Ca2LaPt2PdGa3 [Amm2], at 3 GPa / HSE12 / calculated band gap 0.00 eV
Ca2CrZrO6 [P21/c] / r²SCAN+U / magnetic Curie temperature 33 K / mean-field critical temperature 48 K / Weiss temperature θW 48 K / energy width of the spin-wave spectrum 33 meV / spin wave stiffness D 45 meV Å² / Aex 0.31 pJ/m
AuAsOS [No. 4] / r²SCAN / electron mass 14° off the [10−1] direction 0.66 m0 / electron mass 20° off the [101] direction 1.1 m0 / electron effective mass along b 1.5 m0
TaNbO5 [No. 9] / r²SCAN / distance to the convex hull 50 meV atom⁻¹ / cohesive energy Ec 7.03 eV per atom / calculated density 6.45 g/cm^3 / energy of formation including the spin-orbit interaction -2.939 eV per atom
BaPt4P6 [No. 15] / r²SCAN / CBM effective mass 0.30 m0
Sc3Co2Zn [No. 123], (101)-oriented surface, thickness t = 11.8 Å / PBEsol / surface energy per unit area 2.05 J/m^2
Zr4PtCu [No. 97] / r²SCAN / calculated band gap 0.00 eV
Pd3Zn7 [No. 12] / r²SCAN / electronic density of states at the Fermi level N(EF) 0.30 per eV per atom